Calculated properties

When Al1 Ga1 N6 Y4 (C2/m) is calculated with GGA-PBEsol (remark: doubtful: the cell and its end members may not have kept one structure), the mixing energy relative to Y2AlN3 and Y2GaN3 in the Immm structure is -7.120 meV/atom.